First-principles data

Formula & Space group & Method & Average distance between Ca and its 10 nearest neighbours [Å] & Average distance between Mg and its 10 nearest neighbours [Å] \\
\hline
Ba2CaMgN8 & C2, #5 & DFT (r2SCAN) & 2.663 & 2.729 \\